crystal; symmetry; functional; result
yttrium nitride Y₄N₃; R-3m; phonons alone in r2SCAN, at 300 K; "r2SCAN electron mean free path at 300 K, including any spin-orbit correction 10.9 nm; r2SCAN electron-phonon resistivity at 300 K, SOC-corrected where applicable 29.72 μΩ-cm"
scandium hafnium gallium germanide ScHfGaGe₃; Amm2; the Boltzmann equation for a metal (on r2SCAN's electron-phonon coupling, with PBEsol's spin-orbit correction); "r2SCAN electron mean free path at 300 K, including any spin-orbit correction 7.1 nm; electron-phonon resistivity ρe-ph at T = 300 K 20.71 μΩ-cm; ρ(300 K) for 8 nm × 8 nm wire (r2SCAN, SOC-corrected where applicable) 26.2 μΩ-cm; r2SCAN Drude scattering time τ of electrons at 300 K, including any SOC correction 9.1 fs; resistivity along the most resistive direction divided by that along the least resistive (r²SCAN, any spin-orbit correction included) 2.12; minimum over directions of the phonon-limited resistivity ρ at 300 K (r2SCAN, with SOC correction if any) 15.50 μΩ-cm"